Simulation summary

| formula | symmetry | system | functional | remark | result |
|---|---|---|---|---|---|
| AlPt3 | #140 | tungsten-for-platinum substitution (WPt) (site 1 of 2), doped with 16.7% tungsten | WC | - | average DOS within approximately ±0.4 eV of the Fermi level 0.845 states/eV per atom |
| NbCo7 | Fm-3m | Ta substituting for Nb, 1 in 4 | r2SCAN meta-GGA | - | average DOS within approximately ±0.4 eV of the Fermi level 0.789 states/eV per atom; electron spin polarization in an energy window around E_F -64.25 %; net magnetic moment of the simulation cell (spin only) 38.49 μB; largest local spin magnetic moment μ_spin 2.082 μB |
| AgAlMo8Nb4Ti2 | #12 | - | r2SCAN meta-GGA | - | average DOS within approximately ±0.4 eV of the Fermi level 0.944 states/eV per atom |
| Al7Ag5 | #6 | neutral silver vacancy (VAg) (site 2 of 5), 24 atoms per supercell | r2SCAN+D3(BJ) | - | average DOS within approximately ±0.4 eV of the Fermi level 0.311 states/eV per atom |
| CaCu2O3 | Pmmn | Au substituting for Cu, 1 in 16 | HISS | doubtful: the cell isn't fully relaxed | average DOS within approximately ±0.4 eV of the Fermi level 0.099 states/eV per atom |
| In9Rh2Ba | #191 | silver-for-rhodium substitution (AgRh), 1 of 4 replaced | DFT (PBEsol) | - | average DOS within approximately ±0.4 eV of the Fermi level 0.388 states/eV per atom |
| 1T-titanium(IV) selenide | #164 | rhenium-for-titanium substitution (ReTi), doped with 25% rhenium | HSE06 hybrid DFT | - | average DOS within approximately ±0.4 eV of the Fermi level 0.422 states/eV per atom |
| Ni4PdCoPt2Si4 | #25 | - | r2SCAN+SOC | - | average DOS within approximately ±0.4 eV of the Fermi level 0.341 states/eV per atom |
| Sn2Si9C | #156 | - | r2SCAN meta-GGA | - | average DOS within approximately ±0.4 eV of the Fermi level 0.152 states/eV per atom |
| InAg2Sr5 | #69 | neutral indium vacancy (VIn), 32 atoms per supercell | r2SCAN+D4 | - | average DOS within approximately ±0.4 eV of the Fermi level 0.749 states/eV per atom |
| Sn3TaS8 | #164 | (0001) biaxial strain, ε = -1.5% | HSE06+D3(BJ) | - | average DOS within approximately ±0.4 eV of the Fermi level 0.119 states/eV per atom |
| PdHf15N16 | #42 | - | vdW-DF | - | average DOS within approximately ±0.4 eV of the Fermi level 0.286 states/eV per atom |
| LaPt3Sn | P4mm | neutral La vacancy, 30-atom cell | DFT (PBEsol) | - | average DOS within approximately ±0.4 eV of the Fermi level 0.411 states/eV per atom |
| Ti2Co8NiGa | P3m1 | - | DFT (PBEsol) | - | average DOS within approximately ±0.4 eV of the Fermi level 1.336 states/eV per atom; electron spin polarization in an energy window around E_F -31.38 %; largest local spin magnetic moment μ_spin 1.332 μB |
| MoTi4Si3 | #65 | neutral interstitial oxygen atom (O_i), 32 atoms per supercell | r2SCAN+D3(BJ) | - | average DOS within approximately ±0.4 eV of the Fermi level 0.700 states/eV per atom |
| YSc2Al | P4/mmm | neutral Sc-on-Al antisite, 32-atom cell | r2SCAN+SOC | - | average DOS within approximately ±0.4 eV of the Fermi level 1.208 states/eV per atom |
| Ta2WV2C5 | #160 | neutral vanadium vacancy (Vac_V) (site 2 of 2), 40 atoms per supercell | r2SCAN meta-GGA | doubtful: the cells may differ in a second way, such as a distortion that only some of them made, so their differences needn't come from the stated change | average DOS within approximately ±0.4 eV of the Fermi level 0.379 states/eV per atom |
| As | C2/m | - | PBEsol+D3(BJ) | - | average DOS within approximately ±0.4 eV of the Fermi level 0.421 states/eV per atom |
| Ag3Te | Pm-3m | Pb substituting for Ag, 1 in 24 | HSE03 | - | average DOS within approximately ±0.4 eV of the Fermi level 0.184 states/eV per atom |
| Zn2AuRu | #123 | neutral zinc on the gold site (ZnAu), 32 atoms per supercell | DFT (PBEsol) | - | average DOS within approximately ±0.4 eV of the Fermi level 0.408 states/eV per atom |
| Ta2GeSi3 | #129 | - | r2SCAN meta-GGA | - | average DOS within approximately ±0.4 eV of the Fermi level 0.264 states/eV per atom |
| PbAlFe2Mn4 | #139 | - | DFT (PBEsol) | doubtful | average DOS within approximately ±0.4 eV of the Fermi level 0.968 states/eV per atom |
| Ge4Si5C3 | #156 | - | r2SCAN-L | - | average DOS within approximately ±0.4 eV of the Fermi level 0.104 states/eV per atom |
| GaAlMg2Y2La2 | #28 | 2:2 superlattice | TASK | - | average DOS within approximately ±0.4 eV of the Fermi level 0.553 states/eV per atom |
| Sr2PtZnN | P4/mmm | - | MS-B86bl | - | average DOS within approximately ±0.4 eV of the Fermi level 0.601 states/eV per atom |
| Cu7Ni5 | #156 | palladium-for-copper substitution (PdCu) (site 1 of 7), doped with 4.76% palladium | DFT (PBEsol) | - | average DOS within approximately ±0.4 eV of the Fermi level 0.960 states/eV per atom; largest local spin magnetic moment μ_spin 0.591 μB |
| La8As3P3N | #166 | neutral arsenic vacancy (VAs), 30 atoms per supercell | r2SCAN+SOC | - | average DOS within approximately ±0.4 eV of the Fermi level 0.566 states/eV per atom |
| AlIn5N3P3 | #156 | shear strain of +1.8% between the [0001] and [1-100] directions | HSE06 hybrid DFT | - | average DOS within approximately ±0.4 eV of the Fermi level 0.038 states/eV per atom; elastic strain energy 0.674 meV per atom; stress in shear 0.622 GPa |
| Hf2Ni8AgHg | P-4m2 | 1 + 1 superlattice | DFT-LDA | - | average DOS within approximately ±0.4 eV of the Fermi level 0.719 states/eV per atom |
| Sn2Si4C3Ge3 | #25 | +2% equibiaxial strain in (010), other strain components zero | TPSS | - | average DOS within approximately ±0.4 eV of the Fermi level 0.042 states/eV per atom |
| CuAuSi | #216 | cobalt-for-copper substitution (CoCu), 1 of 8 replaced | AM05 | - | average DOS within approximately ±0.4 eV of the Fermi level 0.397 states/eV per atom |
| W2Ta3TiN6 | #156 | phosphorus-for-nitrogen substitution (PN) (site 4 of 6), doped with 16.7% phosphorus | v2-sregTM | - | average DOS within approximately ±0.4 eV of the Fermi level 0.359 states/eV per atom; electron spin polarization in an energy window around E_F -10.04 %; net magnetic moment of the simulation cell (spin only) 0.527 μB; largest local spin magnetic moment μ_spin 0.340 μB |